First-principles data

PBEsol gives cubic Be3Co in Pm-3m, #221 a cell volume of 32.64 Å³, a number of atoms in the cell of 4 and a volume per atom of 8.160 Å³.

PBE predicts that cubic Ga4PN3 in P-43m, #215 has a cell volume of 110.6 Å³ and a number of formula units Z of 1.

r2SCAN+rVV10 predicts that rhombohedral ScH2Cl in R-3m, #166 has a cell volume (hexagonal axes) of 286.1 Å³ and a number of formula units Z of 6.

vdW-DF-C09 gives hexagonal Ga2CaP2 in P63/mmc, #194 a cell volume (Z = 2) of 209.1 Å³.

PBEsol gives hexagonal tungsten carbide in P-6m2, #187 a cell volume of 20.65 Å³ and a number of atoms in the cell of 2.

PBEsol gives triclinic In3Al5O12 in P1, #1 a cell volume of 191.0 Å³, a number of formula units Z of 1 and a volume per atom of 9.550 Å³.

PBE+D3(BJ) predicts that hexagonal ScB2N3 in P-6m2, #187 has a cell volume of 135.1 Å³, a number of formula units Z of 2 and a volume per atom of 11.26 Å³.

LDA gives orthorhombic Sn3Sr4Si in Pmm2, #25 a cell volume of 247.8 Å³ and a number of atoms in the cell of 8.

PBEsol gives Ga3N2As in I-4m2 a cell volume of 174.6 Å³ and a number of formula units Z of 2.

B3LYP gives orthorhombic CdCs2Ge3Se8 in P212121, #19 (remark: it relaxed far from the starting structure) a cell volume (Z = 4) of 2148 Å³.

r2SCAN+rVV10 gives IrAs in Pnma a cell volume (Z = 4) of 126.7 Å³.

r²SCAN predicts that monoclinic CaK2Cl4 in C2/m, #12 has a cell volume (14 atoms) of 403.7 Å³.

r2SCAN+D3(BJ) predicts that monoclinic InSb3STe2Se3 in Cm, #8 has a cell volume (Z = 2) of 566.5 Å³.

vdW-DF3-opt2 predicts that monoclinic ThCTe in C2/m, #12 has a cell volume of 313.3 Å³ and a number of atoms in the cell of 12.

vdW-DF2 gives monoclinic CsHTe in P21/m, #11 a cell volume (Z = 2) of 249.9 Å³.

Stillinger-Weber (force field) gives orthorhombic Zn2Cd3S5 in Imm2, #44 a cell volume of 453.7 Å³ and a number of formula units Z of 2.